formula, space group, method, result
Al1 As2 Ga2 P1, I-4m2, PET-MAD-S 1.6 (machine-learned potential), cell volume 263.6 Å³; number of formula units Z 2; volume per atom 21.97 Å³
barium mercury gold arsenide Ba2HgAuAs2, P-6m2, OFR2, cell volume 167.9 Å³; number of atoms in the cell 6
Pt1 S1 Te1, P3m1, PBE+D3(BJ), cell volume (Z = 1) 60.35 Å³
tetradymite-type Sb2SeTe2, R-3m, rVV10, cell volume (hexagonal axes) 483.6 Å³; number of formula units Z 3; volume per atom 32.24 Å³
Ge1 Si1 Sn2, C2, GFN1-xTB (tight binding), cell volume 223.4 Å³; number of formula units Z 2
magnesium cadmium zinc telluride MgCdZn2Te4, Pm, PET-OMAD-S+D3(BJ) (machine-learned potential), cell volume 236.8 Å³; number of formula units Z 1
Ca1 Cu3 Ge1 O12 Si3, R-3, HSE06 hybrid DFT, "cell volume (hexagonal axes, 60 atoms) 514.5 Å³"
As3 Ca6 Fe4 La4 N12 Nb4 P1 S2, Amm2, GGA-PBEsol, cell volume (72 atoms) 1127 Å³; volume per atom 15.65 Å³
Li3 O6 Sb1 Zn2, C2/m, r2SCAN meta-GGA, cell volume 230.9 Å³; number of atoms in the cell 24; volume per atom 9.620 Å³
intermetallic Mg3ZnIn2, P4/mmm, r2SCAN meta-GGA, cell volume 125.5 Å³; number of formula units Z 1; volume per atom 20.92 Å³
Br1 Cl5 Cs2 Zr1, Cm, PET-OMAD-S (machine-learned potential), cell volume (Z = 2) 557.3 Å³
AuCuSn2, P-31m, r2SCAN+D3(BJ), cell volume (12 atoms) 246.7 Å³
cadmium copper zinc oxide CdCuZn2O4, P2/m, PET-MAD-S 1.6 (machine-learned potential), cell volume 84.76 Å³; number of formula units Z 1
hexagonal molybdenum monophosphide, -, GGA-PBE, cell volume 29.13 Å³; number of formula units Z 1
lutetium cobalt manganese oxide Lu2CoMnO6, P2_1/c, PBE+U, cell volume (Z = 2) 216.2 Å³; volume per atom 10.81 Å³
intermetallic PuNiGa, P-62m, r2SCAN meta-GGA, cell volume 158.0 Å³; number of formula units Z 3
Au2In2PdSb, R3m, HSE06 hybrid DFT, "cell volume (hexagonal axes, 18 atoms) 407.8 Å³; volume per atom 22.65 Å³"
ScRuCoIn, F-43m, r2SCAN meta-GGA, cell volume 250.0 Å³; number of formula units Z 4; volume per atom 15.63 Å³
wurtzite AlAs, P63mc, DFT-LDA, cell volume 89.90 Å³; number of formula units Z 2; volume per atom 22.48 Å³
RbPbBi, P63mc, SevenNet-0 (machine-learned potential), cell volume 271.9 Å³; number of formula units Z 2
CaNb2O6 (calcium metaniobate), Pbcn, r2SCANh, cell volume 449.6 Å³; number of atoms in the cell 36
potassium tin oxide K2SnO2, P2_12_12_1, r2SCAN+rVV10, cell volume (20 atoms) 423.0 Å³; volume per atom 21.15 Å³
intermetallic MgTiRhAl, F-43m, TM, cell volume 239.9 Å³; number of formula units Z 4
beryllium mercury sulfide BeHgS2, R3m, r2SCAN meta-GGA, cell volume (hexagonal axes) 236.4 Å³; number of atoms in the cell 12